First-principles data

| compound | symmetry | case | functional | remark | result |
|---|---|---|---|---|---|
| BaSe3 | P-421m, No. 113 | - | r2SCAN+rVV10 | - | cv at 298 K 0.258 kJ/(kg K) |
| HgZnSeTe | P3m1, No. 156 | - | DFT-HSE06 | - | calculated lowest direct band-gap energy E_dir 0.203 eV |
| Mn4OF6 | P42/nmc, No. 137 | - | r2SCAN+U and HSE06 | - | low-frequency dielectric constant 11.5 |
| Y4CrOS6 | Pmn21, No. 31 | - | r2SCAN and HSE06 | has imaginary modes | high-frequency dielectric constant 6.58; index of refraction 2.57; optical anisotropy Δn 0.059; sub-gap reflectivity R 0.193; electronic polarizability αe 36.2 Å³ per formula unit; largest ωLO among the polar modes 472 cm^-1 |
| SrPbP | P4/nmm, No. 129 | - | HSE12s | without LO-TO splitting | highest optical phonon frequency at Γ 334 cm^-1 |
| ZrTiGeS6 | P3m1 | - | PBEsol+DMFT | - | highest long-lived on-site d-electron moment in the paramagnetic (PM) phase 0.021 μB; largest unscreened (instantaneous) d-shell local moment 1.429 μB |
| BaSr(O2)2 | C2/m, No. 12 | negative charge carriers (e⁻) | r2SCAN with spin–orbit coupling | - | highest power factor normalised by the relaxation time at 300 K 31 ×10¹⁰ W/(m K² s); highest power factor normalised by the relaxation time at 600 K 72 ×10¹⁰ W/(m K² s); highest power factor normalised by the relaxation time at 900 K 110 ×10¹⁰ W/(m K² s) |
| Mn2Ir3Ge | P-3m1, No. 164 | 6 GPa | MACE-MPA-0 (machine-learned potential) | - | compression modulus 276 GPa |
| Cm(OH)2Cl | P21/m, No. 11 | - | DFT-r2SCAN | - | ⟨q_Bader⟩(Cm) 2.19 e; mean atoms-in-molecules (AIM) charge on O -1.29 e; mean atoms-in-molecules (AIM) charge on H 0.58 e; mean atoms-in-molecules (AIM) charge on Cl -0.76 e |
| YMgGa3 | I-4m2, No. 119 | - | DFT-r2SCAN | - | lightness (L*) 81; color coordinate a* -3; CIELAB yellow-blue coordinate b* 6; chroma C* 6 |
| Th3Cu4Si4 | Immm | - | DFT-r2SCAN | - | calculated band gap Eg 0.00 eV |
| MgZr6O12 | R-3, No. 148 | - | DFT-r2SCAN | - | heat of formation -3.51 eV atom⁻¹ |